VW$_2$Mn$_5$B$_2$ [P4/mbm] by r²SCAN => saturation magnetisation μ_0M_s 0.31 T, spin polarization ratio at the Fermi level -63 %
NaAmNb4O12 [I4/mmm, tetragonal] by r²SCAN => magnitude of e²qQ/h at the Nb site 31.4 MHz, highest ν$_{NQR}$(Nb) 5.02 MHz